Compound, Symmetry, System, Theory, Remark, Result
TaRuAs, "F4̄3m, cubic", germanium-on-arsenic substitution, HSE06 hybrid DFT, -, ε(0/1-) − Ev 0.01 eV; Ec − ε(0/1-) 1.32 eV
HfCu₂Al, "Fm3̄m, cubic", in the unit cell of TiCu₂Al, DFT (PBEsol), without LO-TO splitting, highest-frequency Γ mode without LO–TO splitting 310 cm^-1
Ho₄O₄(BO₃)Cl, "P2₁/c, monoclinic", -, r2SCAN meta-GGA, -, "m* of holes at 11° from the normal to (001) 5.4 m₀; b-axis hole mass mh,b 6.3 m₀; m* of holes at 11° from the a-axis 14 m₀"
BaFe₄Sb₂O₁₂, "I4/m, tetragonal", -, r²SCAN+U, -, total magnetic moment per atom 0.00 μB/atom
LuCuP₂, "P4/nmm, tetragonal", -, MACE-MPA-0 (machine-learned potential), -, average volume per atom 16.1 Å^3/atom
orthorhombic vanadium(III) orthophosphate, "Cmcm, orthorhombic", (011) surface plane, r2SCAN meta-GGA, -, specific surface energy 1.09 J/m^2
Mn₂Si, "P6₃/mmc, hexagonal", -, r2SCAN meta-GGA, -, mean interband contribution to Im ε between 800 and 2500 nm 27.7; mean absorption cross section per unit volume of a small sphere in water at wavelengths from 700 to 1350 nm 5.9 μm² per μm³; mean absorption cross section per unit volume of a small sphere in water at wavelengths from 400 to 700 nm 17.1 μm² per μm³
Pd2PtAu6, C2/m, -, r2SCAN meta-GGA, -, Pd-site Vzz 1.15 ×10²¹ V/m²; EFG asymmetry (Pd) 0.25; abs(CQ) for Pd 18.3 MHz; maximum palladium nuclear quadrupole resonance (NQR) frequency 5.42 MHz
HoPdGa₂, "Cmcm, orthorhombic", -, r2SCAN meta-GGA, -, bulk modulus K 110 GPa
dibarium trisilicate (Ba₂Si₃O₈), "P2₁, monoclinic", mobile holes (h⁺), HSE06 + spin-orbit coupling, "The holes are so heavy that they may hop rather than move in bands, which the calculation assumes", absolute Seebeck coefficient S(T = 300 K) at doping level N = 1e+18 cm⁻³ 711 uV/K; absolute Seebeck coefficient S(T = 300 K) at doping level N = 1e+19 cm⁻³ 512 uV/K; absolute Seebeck coefficient S(T = 300 K) at doping level N = 1e+20 cm⁻³ 315 uV/K; absolute Seebeck coefficient S(T = 300 K) at doping level N = 1e+21 cm⁻³ 123 uV/K
Na₂Li₉Ti₁₉WB₄₈, "R3m, rhombohedral", -, r2SCAN meta-GGA, -, ρ 3.57 g/cm³; decomposition energy (negative if stable) 2 meV atom⁻¹; cohesive energy Ec 6.07 eV per atom; Fermi-level density of states 0.13 per eV per atom
CaPuO₂I, "P2₁/m, monoclinic", -, r2SCAN meta-GGA, -, elastic stiffness constant C44 39.7 GPa; elastic stiffness constant C55 17.7 GPa; elastic stiffness constant C66 7.9 GPa; elastic stiffness constant C15 -3.4 GPa; elastic stiffness constant C25 -8.1 GPa; elastic stiffness constant C35 -10.5 GPa
B₃N₂P, "Imm2, orthorhombic", -, DFT (PBEsol), -, min. optical phonon freq. at Γ (imag. as negative) 358.3 cm^-1
Cs2SeS2, Cmc21, -2% uniaxial strain along [001], HSE06 hybrid DFT, -, theoretical energy gap 2.23 eV
HfZnPN, "R3̄m, rhombohedral", mobile holes (h⁺), HSE06 + spin-orbit coupling, -, maximum PF/τ at 300 K with a Seebeck coefficient of at least 100 μV/K in magnitude 7.1 ×10¹⁰ W/(m K² s)
BaHf(BO₃)₂, "R3̄, rhombohedral", -, r2SCAN meta-GGA, -, bulk modulus K 100 GPa